{"formula": "Mo₂Tc", "sg": "P4₂/mmc", "xc": "r²SCAN+rVV10", "net magnetic moment μ [μ_B/atom]": 0.0}
{"formula": "SnCd₂ZnSe₄", "sg": "P1", "xc": "GGA-PBEsol", "formation enthalpy [eV/atom]": -0.5}
{"formula": "Ga3BP4", "sg": "R3m", "case": "+1% uniaxial strain along [0001]", "xc": "GGA-PBEsol", "remark": "doubtful", "εs": 12}
{"formula": "Ni₄PdAlAs", "sg": "P4/mmm", "xc": "r²SCAN", "remark": "metallic, and in good metals electrons carry most of the heat", "ratio of bulk modulus to shear modulus": 2.13, "P-wave velocity VP [km/s]": 6.01, "shear wave velocity [km/s]": 3.23, "average speed of sound [km/s]": 3.61, "Debye temperature [K]": 462, "minimum phonon thermal conductivity [W m-1 K-1]": 1.3}
{"formula": "Nb2AlSb3", "sg": "P-4m2", "xc": "r²SCAN", "modulus of rigidity (G) [GPa]": 85.1, "Young modulus [GPa]": 207, "Poisson's ratio": 0.22, "theoretical density [g/cm³]": 7.81, "bulk modulus (K) [GPa]": 122, "universal anisotropic index": 0.19}
{"formula": "Ba3Fe3NbSi2O14", "sg": "P321", "case": "at 600 K", "xc": "r²SCAN+U", "median MFP of heat-carrying phonons [nm]": 10, "median group velocity of heat-carrying phonons [km/s]": 2.5, "median lifetime of heat-carrying phonons [ps]": 3.6}
{"formula": "Ti₃WPd₂", "sg": "Cmmm", "case": "at 3 GPa", "xc": "EAM (force field)", "remark": "doubtful: it relaxed to a cell whose proportions differ from the given one's by over 8%", "lowest optical-branch frequency at the BZ center (negative for an imaginary mode) [1/cm]": 38.17}
{"formula": "MnCr₂Se₆", "sg": "C2/m", "xc": "r²SCAN+rVV10", "net magnetic moment μ [μ_B/atom]": 0.8}
{"formula": "CO₂", "sg": "Fm3̄m", "xc": "r²SCAN+rVV10", "remark": "doubtful", "a-axis lattice constant [Å]": 4.449}
{"formula": "NiPd6Zn5", "sg": "Cmmm", "xc": "r²SCAN", "nickel electric field gradient (Vzz) [×10²¹ V/m²]": -5.87, "EFG asymmetry parameter η at the Ni site": 0.36, "abs(CQ) for Ni [MHz]": 23.0, "maximum nickel nuclear quadrupole resonance (NQR) frequency [MHz]": 11.7}
{"formula": "NaPdPS₄", "sg": "I4/mcm", "xc": "r²SCAN + spin-orbit coupling", "remark": "The undoped crystal's own electrons and holes change the coefficient by 10 μV/K or more up to 10¹⁸ per cm³ at 900 K, and the second set's often at heavier doping and lower temperature too. Those values hang on the gap, and on giving electrons and holes the same relaxation time. r2SCAN usually makes a gap too narrow. HSE06 gives these bands a gap of 2.25 eV", "intrinsic σ/τ at 900 K [×10¹⁸ per Ω m s]": 0.0027}
{"formula": "K₂NbCl₆", "sg": "P4/mnc", "xc": "r²SCAN+rVV10", "μ_0M_s [T]": 0.049}
{"formula": "SbHCl₆", "sg": "P1̄", "xc": "r²SCAN+rVV10", "energy spacing of the two uppermost valence bands [eV]": 0.17}
{"formula": "MnP-type NiSi", "sg": "Pnma", "xc": "r²SCAN", "modulus of rigidity (G) [GPa]": 92, "Young modulus [GPa]": 236, "experiment": "NiSi (Pnma): Young's modulus = 132 GPa (average in polycrystalline thin film)"}
{"formula": "CaMgAg₂Au₃", "sg": "C2", "xc": "MACE-MPA-0 (machine-learned potential)", "volume [Å3/atom]": 20}
{"formula": "Hf₄MnIr₂", "sg": "R3̄m", "xc": "r²SCAN", "⟨V_Bader⟩(Hf) [Å^3]": 14.3, "⟨V_Bader⟩(Mn) [Å^3]": 15.3, "⟨V_Bader⟩(Ir) [Å^3]": 29.1}
{"formula": "K₁₀SrSi₁₂", "sg": "I4̄3m", "xc": "r²SCAN", "shortest Si–Si bond length [Å]": 2.51, "Sr–Si nearest-neighbor distance [Å]": 2.99, "K–Si nearest-neighbor distance [Å]": 3.40}
{"formula": "Co₁₆SbO₃(TeO₃)₇F₁₆", "sg": "Pm", "xc": "r²SCAN+U", "theoretical density [g/cm³]": 5.47, "E_compound − E_competing phases [meV per atom]": 28}
{"formula": "K2TeCl4", "sg": "I4/mmm", "xc": "r²SCAN+rVV10 shifted to the HSE06 gap", "E_onset (direct absorption, α = 1/μm) [eV]": 3.21, "computed offset of the absorption onset above the band gap [eV]": 0.28, "E_onset (direct absorption, α = 10/μm) [eV]": 4.66, "optical absorption coefficient for vertical transitions at a wavelength of 589 nm [per μm]": 0.00, "ideal solar cell efficiency η (thickness L = 0.5 μm, direct absorption) [%]": 2.2}
{"formula": "Pd₂MoO₆", "sg": "P4₂/mnm", "xc": "r²SCAN", "compression modulus [GPa]": 201}
{"formula": "SbSeI", "sg": "Pnma", "xc": "r²SCAN+rVV10", "modulus of rigidity (G) [GPa]": 11, "Young modulus [GPa]": 28}
{"formula": "BiP₃S₂Te₄", "sg": "R3m", "xc": "r²SCAN+D3(BJ)", "remark": "without LO-TO splitting", "highest Γ-point phonon frequency [1/cm]": 304}
{"formula": "La₅MgIn₆", "sg": "Immm", "xc": "r²SCAN", "compression modulus [GPa]": 49}
{"formula": "CuZn₂AlSe₄", "sg": "I4̄2m", "case": "point defect Li_Zn, in the growth that favours it most", "xc": "r²SCAN with HSE06 band edges", "formation energy in the 0 charge state with the Fermi level at the valence band maximum [eV]": 1.01, "formation energy in the -1 charge state with the Fermi level at the valence band maximum [eV]": 1.12}